## Hf$_3$NbC$_2$N$_2$ (space group #187), in the Hf$_3$ZrC$_2$N$_2$ lattice
PBEsol+DMFT results
electronic heat capacity coefficient: 4.864 mJ/(mol K²)

## PdB (space group #164)
r2SCAN meta-GGA results
S_298.15: 41.86 J/(mol K)

## Cu$_2$CoAl$_3$ (space group #123)
PBEsol+DMFT results
electronic heat capacity coefficient: 10.350 mJ/(mol K²)

## TiTaNb (space group #156)
r2SCAN meta-GGA results
E$_{hull}$: 35 meV/atom
cohesive energy: 6.33 eV/atom
total density of states (TDOS) at E$_F$: 1.21 per eV per atom
Sommerfeld constant without mass enhancement: 8.58 mJ/(mol K²)
density: 10.04 g/cc
DFT+SOC formation energy: 0.029 eV/atom

## CuRhAsO$_6$ (space group #163)
r2SCAN meta-GGA results
vibrational contribution to the entropy at 50 K: 6.3 J/(mol K)
vibrational contribution to the entropy at 100 K: 30.6 J/(mol K)
vibrational contribution to the entropy at 200 K: 91.8 J/(mol K)
vibrational contribution to the entropy at 298 K: 149.4 J/(mol K)
vibrational contribution to the entropy at 600 K: 281.7 J/(mol K)
vibrational contribution to the entropy at 1000 K: 389.7 J/(mol K)

## Y$_4$GaPSe$_2$ (space group #10)
r2SCAN meta-GGA results
E$_{hull}$: 43 meV/atom
cohesive energy: 5.17 eV/atom
total density of states (TDOS) at E$_F$: 0.20 per eV per atom
Sommerfeld constant without mass enhancement: 3.84 mJ/(mol K²)
density: 5.24 g/cc

## HfTe$_4$ (space group #124)
r2SCAN+rVV10 results
E$_{hull}$: 20 meV/atom
cohesive energy: 3.92 eV/atom
total density of states (TDOS) at E$_F$: 0.20 per eV per atom
Sommerfeld constant without mass enhancement: 2.30 mJ/(mol K²)
density: 7.31 g/cc
DFT+SOC formation energy: -0.575 eV/atom

## Ba3LaO4 (space group C2/m)
r2SCAN meta-GGA results
E$_{hull}$: 25 meV/atom
cohesive energy: 5.54 eV/atom
total density of states (TDOS) at E$_F$: 0.23 per eV per atom
Sommerfeld constant without mass enhancement: 4.32 mJ/(mol K²)
density: 6.40 g/cc